Q: What does PET-MAD-S 1.6+D3(BJ) (machine-learned potential) give for TeAsCl (P6_3mc) (+2.4% strain along [1-100], no Poisson relaxation)?
A: The minimum optical phonon frequency ω_min at the Γ point (imaginary modes negative) is 25.96 cm⁻¹.

Task: estimate the DFT (PBEsol) result for LaBS3 (C2/m).
Answer: minimum optical phonon frequency ω_min at the Γ point (imaginary modes negative) 73.23 cm⁻¹, orientationally averaged electronic relative permittivity εr,∞ 8.050 and orientationally averaged refractive index in the long-wavelength limit 2.837

Task: estimate the PET-OMAD-S (machine-learned potential) result for HgCuAgGeSe4 (I-4).
Answer: minimum optical phonon frequency ω_min at the Γ point (imaginary modes negative) 28.17 cm⁻¹, isotropic average of the lattice thermal conductivity tensor at room temperature 0.815 W/m-K, κL perpendicular to c at room temperature 0.846 W/m-K, lattice thermal conductivity parallel to c (300 K) 0.755 W/m-K and isotropic average of the lattice thermal conductivity tensor at room temperature in the absence of isotopic disorder 0.819 W/m-K

Q: What does MACE-MPA-0 (machine-learned potential) give for PdCoZr4 (P4/mmm)?
A: The minimum optical phonon frequency ω_min at the Γ point (imaginary modes negative) is 70.37 cm⁻¹.

Q: What does r2SCAN meta-GGA give for ZnCd2Te3 (Cmc2_1)?
A: The minimum optical phonon frequency ω_min at the Γ point (imaginary modes negative) is 26.82 cm⁻¹, the isotropic average of the lattice thermal conductivity tensor at room temperature is 3.835 W/m-K and the isotropic average of the lattice thermal conductivity tensor at room temperature in the absence of isotopic disorder is 3.887 W/m-K.

Task: estimate the PET-MAD-S 1.6 (machine-learned potential) result for Rb2Ag2SeTe (P-6m2) (-3% biaxial strain in the (10-10) plane).
Answer: minimum optical phonon frequency ω_min at the Γ point (imaginary modes negative) 41.99 cm⁻¹

Q: What does DFT (PBEsol) give for Mg6SSe2Te3 (Pm)?
A: The minimum optical phonon frequency ω_min at the Γ point (imaginary modes negative) is 36.08 cm⁻¹, the orientationally averaged electronic relative permittivity εr,∞ is 5.232 and the orientationally averaged refractive index in the long-wavelength limit is 2.288.

Q: What does r2SCAN meta-GGA give for Al3In2As3Sb2 (Imm2)?
A: The minimum optical phonon frequency ω_min at the Γ point (imaginary modes negative) is 38.29 cm⁻¹, the isotropic average of the lattice thermal conductivity tensor at room temperature is 12.44 W/m-K and the isotropic average of the lattice thermal conductivity tensor at room temperature in the absence of isotopic disorder is 12.53 W/m-K.

Q: What does DFT (PBEsol) give for Cu5S2SeTe2 (R3m)?
A: The minimum optical phonon frequency ω_min at the Γ point (imaginary modes negative) is 29.87 cm⁻¹.

Task: estimate the PET-MAD-S 1.6+D3(BJ) (machine-learned potential) result for Sn3SeS5 (P3m1).
Answer: minimum optical phonon frequency ω_min at the Γ point (imaginary modes negative) 23.27 cm⁻¹

Q: What does HSE06 hybrid DFT give for dicalcium stannide (Fm-3m) (with the lattice vectors of Ca2Ge)?
A: The minimum optical phonon frequency ω_min at the Γ point (imaginary modes negative) is 182.9 cm⁻¹.

Q: What does r2SCAN meta-GGA give for tantalum pentoxide (Cmmm) (relaxed from Cmmm)?
A: The minimum optical phonon frequency ω_min at the Γ point (imaginary modes negative) is -34.06 cm⁻¹.

Task: estimate the DFT-LDA result for 1T-Sc2CCl2.
Answer: minimum optical phonon frequency ω_min at the Γ point (imaginary modes negative) 133.3 cm⁻¹

Q: What does r2SCAN meta-GGA give for Si3C2 (Cm) ((001) biaxial strain, ε = +1.6%)?
A: The minimum optical phonon frequency ω_min at the Γ point (imaginary modes negative) is 167.2 cm⁻¹.

Task: estimate the HSE06 hybrid DFT result for Mn2Ta2CSi2 (I4/mmm) (remark: doubtful).
Answer: minimum optical phonon frequency ω_min at the Γ point (imaginary modes negative) 98.99 cm⁻¹

Q: What does rev-vdW-DF2 give for Mg2SCl2 (P-3m1)?
A: The minimum optical phonon frequency ω_min at the Γ point (imaginary modes negative) is 98.14 cm⁻¹, the isotropic average of the lattice thermal conductivity tensor at room temperature is 5.853 W/m-K, the κL perpendicular to c at room temperature is 8.091 W/m-K and the isotropic average of the lattice thermal conductivity tensor at room temperature in the absence of isotopic disorder is 5.962 W/m-K.

Task: estimate the r2SCAN meta-GGA result for Ca2Cs2AsSb (P4mm).
Answer: minimum optical phonon frequency ω_min at the Γ point (imaginary modes negative) 38.58 cm⁻¹, isotropic average of the lattice thermal conductivity tensor at room temperature 1.200 W/m-K, κL perpendicular to c at room temperature 1.530 W/m-K, lattice thermal conductivity parallel to c (300 K) 0.541 W/m-K and isotropic average of the lattice thermal conductivity tensor at room temperature in the absence of isotopic disorder 1.215 W/m-K

Task: estimate the r²SCAN+D3(BJ) result for 1T-tin diselenide (P-3m1) (+4.5% strain along [11-20], no Poisson relaxation).
Answer: minimum optical phonon frequency ω_min at the Γ point (imaginary modes negative) 118.1 cm⁻¹

Task: estimate the DFT (PBEsol) result for Ca2Zn2GeSn (P-6m2) (with the lattice vectors of Sr2Zn2GeSn).
Answer: minimum optical phonon frequency ω_min at the Γ point (imaginary modes negative) 28.66 cm⁻¹

Task: estimate the optPBE-vdW result for hafnium ditelluride (P6_3mc).
Answer: minimum optical phonon frequency ω_min at the Γ point (imaginary modes negative) 13.67 cm⁻¹

Q: What does PBEsol+D3 give for gamma-indium monoselenide?
A: The minimum optical phonon frequency ω_min at the Γ point (imaginary modes negative) is 38.50 cm⁻¹.

Q: What does DFT (PBEsol) give for Zn2YSrSi2 (P-3m1)?
A: The minimum optical phonon frequency ω_min at the Γ point (imaginary modes negative) is 100.3 cm⁻¹, the 300 K lattice-scattering resistivity in the basal plane is 31.61 μΩ cm, the phonon-limited resistivity along the c axis at room temperature is 205.9 μΩ cm, the electron-phonon coupling parameter is 0.323 and the 300 K electron mean free path is 5.185 nm.

Task: estimate the r2SCAN meta-GGA result for GaZnScO4 (Imma).
Answer: minimum optical phonon frequency ω_min at the Γ point (imaginary modes negative) 115.2 cm⁻¹, isotropic average of the lattice thermal conductivity tensor at room temperature 13.76 W/m-K and isotropic average of the lattice thermal conductivity tensor at room temperature in the absence of isotopic disorder 13.89 W/m-K

Task: estimate the SevenNet-0 (machine-learned potential) result for LiRbO2 (P6_3/mmc).
Answer: minimum optical phonon frequency ω_min at the Γ point (imaginary modes negative) 47.94 cm⁻¹